{"formula": "AuAgSc2", "sg": "Fm-3m", "xc": "optB88-vdW", "conventional cell volume (Z = 4) [Å³]": 314.4}
{"formula": "BaCuInH6", "sg": "F-43m", "xc": "PBE", "cell volume V [Å³]": 475.5, "number of atoms in the cell": 36, "volume per atom [Å³]": 13.21}
{"formula": "ScSb3S6", "sg": "P21/m", "xc": "r2SCAN+rVV10", "volume of the conventional unit cell (Z = 2) [Å³]": 487.8}
{"formula": "CeMoO4Cl", "sg": "Pc", "xc": "optB86b-vdW", "unit cell volume (28 atoms) [Å³]": 429.5}
{"formula": "LiCrTcO4", "sg": "Cmc21", "xc": "r2SCAN+U", "unit-cell volume [Å³]": 572.9, "number of formula units Z": 8, "volume per atom [Å³]": 10.23}
{"formula": "HOF", "sg": "P212121", "xc": "r2SCAN+rVV10", "unit-cell volume [Å³]": 107.5, "number of atoms in the cell": 12, "volume per atom [Å³]": 8.960}
{"formula": "Ca8Zn2Ga", "sg": "C2/m", "xc": "r2SCAN", "cell volume [Å³]": 696.5, "number of atoms in the cell": 22}
{"formula": "orthorhombic LaGaO3", "xc": "HSE06", "unit cell volume [Å³]": 235.9, "number of formula units Z": 4, "volume per atom [Å³]": 11.80}
{"formula": "K4U3Si4O17", "sg": "C2/m", "xc": "r2SCAN+U", "unit cell volume (56 atoms) [Å³]": 957.0, "volume per atom [Å³]": 17.09}
{"formula": "Re5Co3H", "sg": "P3m1", "xc": "r2SCAN", "volume of the conventional unit cell (Z = 1) [Å³]": 107.5, "volume per atom [Å³]": 11.95}
{"formula": "Ca2TiO4", "sg": "Pbam", "xc": "HSE06", "cell volume (Z = 2) [Å³]": 169.0}
{"formula": "MgTlO6Br", "sg": "P312", "xc": "HSE06", "unit cell volume (9 atoms) [Å³]": 102.1}
{"formula": "Ni2MnIn", "sg": "Fm-3m", "xc": "PET-OMATPES (a learned potential that was trained on r2SCAN), at its own relaxed structure and not DFT's", "conventional cell volume [Å³]": 219.2, "number of formula units Z": 4}
{"formula": "YRhSb", "sg": "P63mc", "xc": "r2SCAN", "cell volume V [Å³]": 129.4, "number of atoms in the cell": 6}
{"formula": "Ca2LaTaO6", "sg": "C2/m", "xc": "MACE-MPA-0 (machine-learned potential)", "volume of the unit cell [Å³]": 292.8, "number of atoms in the cell": 20}
{"formula": "Pt2AlGaGe2", "sg": "P-4m2", "xc": "HSE06", "unit-cell volume [Å³]": 105.0, "number of atoms in the cell": 6}